Simulation summary

HSE06+SOC gives electrons in Mg2V2O7 in P-1 (remark: The electrons are so heavy that they may hop rather than move in bands, which the calculation assumes) a highest power factor over relaxation time (300 K) of 4.6 ×10¹⁰ W/(m K² s), a highest power factor over relaxation time (600 K) of 5.4 ×10¹⁰ W/(m K² s) and a highest power factor over relaxation time (900 K) of 5.2 ×10¹⁰ W/(m K² s).
r2SCAN+SOC gives conduction electrons in orthorhombic zirconium(IV) nitride (Zr3N4) in Pnma a highest power factor over relaxation time (300 K) of 14 ×10¹⁰ W/(m K² s), a highest power factor over relaxation time (600 K) of 21 ×10¹⁰ W/(m K² s) and a highest power factor over relaxation time (900 K) of 25 ×10¹⁰ W/(m K² s).
HSE06+SOC predicts that conduction electrons in rhombohedral CuLuO2 in R-3m has a highest power factor over relaxation time (300 K) of 14 ×10¹⁰ W/(m K² s), a highest power factor over relaxation time (600 K) of 41 ×10¹⁰ W/(m K² s) and a highest power factor over relaxation time (900 K) of 71 ×10¹⁰ W/(m K² s).
r2SCAN+SOC predicts that holes in RuAsP in Pmn21 (remark: The undoped crystal's own electrons and holes change the coefficient by 10 μV/K or more up to 10¹⁹ per cm³ at 600 K and up to 10²⁰ at 900 K, and the second set's often at heavier doping and lower temperature too. Those values hang on the gap, and on giving electrons and holes the same relaxation time. r2SCAN usually makes a gap too narrow. HSE06 gives these bands a gap of 0.95 eV) has a highest power factor over relaxation time (with a coefficient of at least 100 microvolt per K, 300 K) of 18 ×10¹⁰ W/(m K² s).
HSE06+SOC predicts that conduction electrons in triclinic CaB2O(OH)6·2H2O in P-1 has a highest power factor over relaxation time (300 K) of 3.1 ×10¹⁰ W/(m K² s), a highest power factor over relaxation time (600 K) of 8.5 ×10¹⁰ W/(m K² s) and a highest power factor over relaxation time (900 K) of 15 ×10¹⁰ W/(m K² s).
r2SCAN+SOC predicts that conduction electrons in triclinic PbLi3KO4 in P-1 has a highest power factor over relaxation time (300 K) of 2.9 ×10¹⁰ W/(m K² s), a highest power factor over relaxation time (600 K) of 7.8 ×10¹⁰ W/(m K² s) and a highest power factor over relaxation time (900 K) of 13 ×10¹⁰ W/(m K² s).
HSE06+SOC gives conduction electrons in monoclinic dicesium uranyl tetrachloride (Cs2UO2Cl4) in C2/m (remark: The electrons are so heavy that they may hop rather than move in bands, which the calculation assumes) a highest power factor over relaxation time (300 K) of 1.9 ×10¹⁰ W/(m K² s), a highest power factor over relaxation time (600 K) of 1.0 ×10¹⁰ W/(m K² s) and a highest power factor over relaxation time (900 K) of 0.72 ×10¹⁰ W/(m K² s).
r2SCAN+SOC predicts that electrons in KDyS2 in R-3m has a highest power factor over relaxation time (300 K) of 12 ×10¹⁰ W/(m K² s), a highest power factor over relaxation time (600 K) of 34 ×10¹⁰ W/(m K² s) and a highest power factor over relaxation time (900 K) of 62 ×10¹⁰ W/(m K² s).
HSE06+SOC gives electrons in Sr2P4O12·6H2O in P-1 a highest power factor over relaxation time (300 K) of 3.0 ×10¹⁰ W/(m K² s), a highest power factor over relaxation time (600 K) of 8.3 ×10¹⁰ W/(m K² s) and a highest power factor over relaxation time (900 K) of 15 ×10¹⁰ W/(m K² s).
HSE06+SOC gives conduction electrons in rhombohedral ZnMgTe2 in R3m a highest power factor over relaxation time (with a coefficient of at least 100 microvolt per K, 900 K) of 8.8 ×10¹⁰ W/(m K² s).
r2SCAN+SOC gives conduction electrons in orthorhombic CuGeIrS4 in Imma (remark: The undoped crystal's own electrons and holes change the coefficient by 10 μV/K or more up to 10¹⁸ per cm³ at 900 K, and the second set's often at heavier doping and lower temperature too. Those values hang on the gap, and on giving electrons and holes the same relaxation time. r2SCAN usually makes a gap too narrow. HSE06 gives these bands a gap of 1.37 eV) a highest power factor over relaxation time (with a coefficient of at least 100 microvolt per K, 300 K) of 3.1 ×10¹⁰ W/(m K² s) and a highest power factor over relaxation time (with a coefficient of at least 100 microvolt per K, 600 K) of 12 ×10¹⁰ W/(m K² s).
r2SCAN+SOC predicts that holes in HfZr2N4 in Cmcm (remark: The undoped crystal's own electrons and holes change the coefficient by 10 μV/K or more up to 10¹⁸ per cm³ at 300 K, up to 10¹⁹ at 600 K and up to 10²⁰ at 900 K, and the second set's often at heavier doping and lower temperature too. Those values, of which some even have their sign reversed, hang on the gap, and on giving electrons and holes the same relaxation time. r2SCAN usually makes a gap too narrow. HSE06 gives these bands a gap of 0.71 eV) has a highest power factor over relaxation time (300 K) of 8.0 ×10¹⁰ W/(m K² s), a highest power factor over relaxation time (600 K) of 21 ×10¹⁰ W/(m K² s) and a highest power factor over relaxation time (900 K) of 38 ×10¹⁰ W/(m K² s).
HSE06+SOC gives conduction electrons in orthorhombic InBiBa2Se5 in Cmc2_1 a highest power factor over relaxation time (300 K) of 8.1 ×10¹⁰ W/(m K² s), a highest power factor over relaxation time (600 K) of 16 ×10¹⁰ W/(m K² s) and a highest power factor over relaxation time (900 K) of 22 ×10¹⁰ W/(m K² s).
HSE06+SOC predicts that electrons in KMo3Se3 in P63/m has a highest power factor over relaxation time (600 K) of 10 ×10¹⁰ W/(m K² s) and a highest power factor over relaxation time (900 K) of 9.4 ×10¹⁰ W/(m K² s).
HSE06+SOC predicts that conduction electrons in 2H-gallium antimonide has a highest power factor over relaxation time (with a coefficient of at least 100 microvolt per K, 300 K) of 2.8 ×10¹⁰ W/(m K² s) and a highest power factor over relaxation time (with a coefficient of at least 100 microvolt per K, 600 K) of 67 ×10¹⁰ W/(m K² s).
r2SCAN+SOC predicts that hole carriers in orthorhombic lead hexafluorozirconate (PbZrF6) in Cmme has a highest power factor over relaxation time (300 K) of 13 ×10¹⁰ W/(m K² s), a highest power factor over relaxation time (600 K) of 31 ×10¹⁰ W/(m K² s) and a highest power factor over relaxation time (900 K) of 41 ×10¹⁰ W/(m K² s).
r2SCAN+SOC predicts that conduction electrons in diamond cubic silicon (remark: The undoped crystal's own electrons and holes change the coefficient by 10 μV/K or more up to 10¹⁹ per cm³ at 900 K, and the second set's often at heavier doping and lower temperature too. Those values hang on the gap, and on giving electrons and holes the same relaxation time. r2SCAN usually makes a gap too narrow. HSE06 gives these bands a gap of 1.13 eV) has a highest power factor over relaxation time (with a coefficient of at least 100 microvolt per K, 600 K) of 59 ×10¹⁰ W/(m K² s).
HSE06+SOC predicts that holes in Cd2TeSe in P-4m2 has a highest power factor over relaxation time (with a coefficient of at least 100 microvolt per K, 300 K) of 5.6 ×10¹⁰ W/(m K² s).
r2SCAN+SOC gives conduction electrons in monoclinic TiCu2Te3 in C2/m (remark: The undoped crystal's own electrons and holes change the coefficient by 10 μV/K or more up to 10²⁰ per cm³ at 300 K, up to 10²⁰ at 600 K and up to 10²¹ at 900 K, and the second set's often at heavier doping and lower temperature too. Those values, of which some even have their sign reversed, hang on the overlap, and on giving electrons and holes the same relaxation time. r2SCAN can close a real gap) a highest power factor over relaxation time (300 K) of 8.9 ×10¹⁰ W/(m K² s), a highest power factor over relaxation time (600 K) of 11 ×10¹⁰ W/(m K² s) and a highest power factor over relaxation time (900 K) of 9.0 ×10¹⁰ W/(m K² s).
r2SCAN+SOC gives hole carriers in monoclinic VHgAgO4 in C2 a highest power factor over relaxation time (300 K) of 12 ×10¹⁰ W/(m K² s), a highest power factor over relaxation time (600 K) of 22 ×10¹⁰ W/(m K² s) and a highest power factor over relaxation time (900 K) of 27 ×10¹⁰ W/(m K² s).
HSE06+SOC predicts that electrons in CaLaGaO4 in Pnma has a highest power factor over relaxation time (300 K) of 2.8 ×10¹⁰ W/(m K² s), a highest power factor over relaxation time (600 K) of 7.8 ×10¹⁰ W/(m K² s) and a highest power factor over relaxation time (900 K) of 14 ×10¹⁰ W/(m K² s).
r2SCAN+SOC gives conduction electrons in monoclinic SrTeS2 in C2/c (remark: The undoped crystal's own electrons and holes change the coefficient by 10 μV/K or more up to 10¹⁸ per cm³ at 900 K, and the second set's often at heavier doping and lower temperature too. Those values hang on the gap, and on giving electrons and holes the same relaxation time. r2SCAN usually makes a gap too narrow. HSE06 gives these bands a gap of 1.45 eV) a highest power factor over relaxation time (with a coefficient of at least 100 microvolt per K, 300 K) of 5.9 ×10¹⁰ W/(m K² s) and a highest power factor over relaxation time (with a coefficient of at least 100 microvolt per K, 600 K) of 40 ×10¹⁰ W/(m K² s).
HSE06+SOC predicts that hole carriers in monoclinic Ti2CaO5 in C2 (remark: The holes are so heavy that they may hop rather than move in bands, which the calculation assumes) has a highest power factor over relaxation time (300 K) of 6.3 ×10¹⁰ W/(m K² s), a highest power factor over relaxation time (600 K) of 9.5 ×10¹⁰ W/(m K² s) and a highest power factor over relaxation time (900 K) of 11 ×10¹⁰ W/(m K² s).
HSE06+SOC predicts that hole carriers in spinel tin nitride has a highest power factor over relaxation time (300 K) of 70 ×10¹⁰ W/(m K² s), a highest power factor over relaxation time (600 K) of 85 ×10¹⁰ W/(m K² s) and a highest power factor over relaxation time (900 K) of 92 ×10¹⁰ W/(m K² s).
r2SCAN+SOC predicts that conduction electrons in rhombohedral RhScSr3O6 in R-3c (remark: The electrons are so heavy that they may hop rather than move in bands, which the calculation assumes) has a highest power factor over relaxation time (300 K) of 14 ×10¹⁰ W/(m K² s), a highest power factor over relaxation time (600 K) of 18 ×10¹⁰ W/(m K² s) and a highest power factor over relaxation time (900 K) of 17 ×10¹⁰ W/(m K² s).
HSE06+SOC predicts that holes in ThSe2 in Pnma has a highest power factor over relaxation time (300 K) of 9.0 ×10¹⁰ W/(m K² s), a highest power factor over relaxation time (600 K) of 27 ×10¹⁰ W/(m K² s) and a highest power factor over relaxation time (900 K) of 45 ×10¹⁰ W/(m K² s).
HSE06+SOC gives electrons in ThReB4 in Cmmm a highest power factor over relaxation time (300 K) of 0.35 ×10¹⁰ W/(m K² s), a highest power factor over relaxation time (600 K) of 1.3 ×10¹⁰ W/(m K² s) and a highest power factor over relaxation time (900 K) of 2.2 ×10¹⁰ W/(m K² s).
r2SCAN+SOC predicts that hole carriers in monoclinic BiSiF7 in P2_1 has a highest power factor over relaxation time (300 K) of 9.1 ×10¹⁰ W/(m K² s), a highest power factor over relaxation time (600 K) of 15 ×10¹⁰ W/(m K² s) and a highest power factor over relaxation time (900 K) of 16 ×10¹⁰ W/(m K² s).
r2SCAN+SOC predicts that hole carriers in monoclinic In2GeS4 in C2/m (remark: The undoped crystal's own electrons and holes change the coefficient by 10 μV/K or more up to 10¹⁹ per cm³ at 900 K, and the second set's often at heavier doping and lower temperature too. Those values hang on the gap, and on giving electrons and holes the same relaxation time. r2SCAN usually makes a gap too narrow. HSE06 gives these bands a gap of 1.15 eV) has a highest power factor over relaxation time (300 K) of 17 ×10¹⁰ W/(m K² s), a highest power factor over relaxation time (600 K) of 41 ×10¹⁰ W/(m K² s) and a highest power factor over relaxation time (900 K) of 64 ×10¹⁰ W/(m K² s).
HSE06+SOC gives conduction electrons in monoclinic ZrCu2TeS2 in C2/m a highest power factor over relaxation time (300 K) of 5.0 ×10¹⁰ W/(m K² s), a highest power factor over relaxation time (600 K) of 13 ×10¹⁰ W/(m K² s) and a highest power factor over relaxation time (900 K) of 18 ×10¹⁰ W/(m K² s).
HSE06+SOC gives hole carriers in monoclinic AgInSe2O8 in C2/m (remark: The holes are so heavy that they may hop rather than move in bands, which the calculation assumes) a highest power factor over relaxation time (300 K) of 11 ×10¹⁰ W/(m K² s), a highest power factor over relaxation time (600 K) of 10 ×10¹⁰ W/(m K² s) and a highest power factor over relaxation time (900 K) of 9.5 ×10¹⁰ W/(m K² s).
r2SCAN+SOC gives electrons in La2BiCuS5 in Pnma (remark: The undoped crystal's own electrons and holes change the coefficient by 10 μV/K or more up to 10¹⁸ per cm³ at 900 K, and the second set's often at heavier doping and lower temperature too. Those values hang on the gap, and on giving electrons and holes the same relaxation time. r2SCAN usually makes a gap too narrow. HSE06 gives these bands a gap of 1.56 eV) a highest power factor over relaxation time (300 K) of 6.7 ×10¹⁰ W/(m K² s), a highest power factor over relaxation time (600 K) of 13 ×10¹⁰ W/(m K² s) and a highest power factor over relaxation time (900 K) of 18 ×10¹⁰ W/(m K² s).